Formula & Symmetry & Theory & Result \\
\hline
HgPb$_3$S$_2$Se$_2$ & Pmm2 & PBEsol & cell volume V (8 atoms) 208.9 Å³ \\
BiIn4Te3 & I4/mmm & r2SCAN+rVV10 & cell volume V (16 atoms) 474.7 Å³ \\
Co$_2$Fe$_3$Mn & P$\bar{3}$m1 & PBEsol & cell volume V (6 atoms) 65.83 Å³ \\
GaMo$_2$Si & P6$_3$/mmc & PBEsol & cell volume V 126.8 Å³; number of atoms in the cell 8 \\
LaB6 & Pm-3m & PET-OMat-S (machine-learned potential) & cell volume V 71.73 Å³; number of formula units Z 1 \\
AuF$_8$Tl$_2$ & C2/m & r2SCAN & cell volume V 313.3 Å³; number of formula units Z 2 \\
YGa3Al2 & P-3m1 & WC & cell volume V 110.5 Å³; number of formula units Z 1 \\
CoNNa & P4/nmm & r2SCAN & cell volume V 90.78 Å³; number of atoms in the cell 6 \\